Calculated properties

Compound & Space group & Case & Theory & Remark & Result \\
\hline
KPd2O3 & R-3m & electrons & HSE06+SOC & - & S (600 K, doping 1e+18 cm⁻³) -790 μV/K; S (600 K, doping 1e+19 cm⁻³) -592 μV/K; S (600 K, doping 1e+20 cm⁻³) -393 μV/K; S (600 K, doping 1e+21 cm⁻³) -194 μV/K \\
CsNaTiO3 & Cmcm & electrons & r2SCAN+SOC & - & S (600 K, doping 1e+18 cm⁻³) -700 μV/K; S (600 K, doping 1e+19 cm⁻³) -502 μV/K; S (600 K, doping 1e+20 cm⁻³) -306 μV/K; S (600 K, doping 1e+21 cm⁻³) -128 μV/K \\
Ba3In2O5Cl2 & I4/mmm & electron carriers & r2SCAN+SOC & - & S (600 K, doping 1e+18 cm⁻³) -460 μV/K; S (600 K, doping 1e+19 cm⁻³) -267 μV/K; S (600 K, doping 1e+20 cm⁻³) -102 μV/K \\
Au3SbS3 & R3c & electron carriers & HSE06+SOC & - & S (600 K, doping 1e+18 cm⁻³) -620 μV/K; S (600 K, doping 1e+19 cm⁻³) -423 μV/K; S (600 K, doping 1e+20 cm⁻³) -230 μV/K; S (600 K, doping 1e+21 cm⁻³) -73 μV/K \\
In2Te3 & Imm2 & p-type carriers & r2SCAN+SOC & The undoped crystal's own electrons and holes change the coefficient by 10 μV/K or more up to 10¹⁸ per cm³ at 600 K and up to 10¹⁹ at 900 K, and the second set's often at heavier doping and lower temperature too. Those values, of which some even have their sign reversed, hang on the gap, and on giving electrons and holes the same relaxation time. r2SCAN usually makes a gap too narrow. HSE06 gives these bands a gap of 0.86 eV & S (600 K, doping 1e+18 cm⁻³) 553 μV/K; S (600 K, doping 1e+19 cm⁻³) 399 μV/K; S (600 K, doping 1e+20 cm⁻³) 205 μV/K; S (600 K, doping 1e+21 cm⁻³) 47 μV/K \\
TlHg5Cl11 & C2/m & p-type carriers & r2SCAN+SOC & - & S (600 K, doping 1e+18 cm⁻³) 677 μV/K; S (600 K, doping 1e+19 cm⁻³) 478 μV/K; S (600 K, doping 1e+20 cm⁻³) 279 μV/K; S (600 K, doping 1e+21 cm⁻³) 85 μV/K \\